Calculated properties

With r2SCAN+rVV10, we obtain for RbK2Au3Sb2 in R-3m an electron effective mass for density of states calculations of 0.31 m_0, an electron effective mass in the lightest direction of 0.16 m_0, an electron effective mass in the heaviest direction of 1.43 m_0, an interband spacing to the next-higher band at the electron band edge of 0.86 eV, a hole density-of-states effective mass of 2.41 m_0 and a hole effective mass in the lightest direction of 0.26 m_0. With DFT (r2SCAN), we obtain for TiV4C4 in I4/m a net magnetization of 0.0 μB per atom. Calculations on BaGaGeH in P3m1 with DFT (PBEsol) yield a Hill shear modulus of 38.98 GPa, an aggregate Young's modulus Y (VRH) of 92.54 GPa, an elastic stiffness coefficient c11 of 123.0 GPa, an elastic stiffness coefficient c12 of 22.72 GPa and an elastic stiffness coefficient c13 of 27.16 GPa. Calculations on AcBr3 in P63/m with r2SCAN+rVV10 yield a formation enthalpy of -2.4 eV per atom.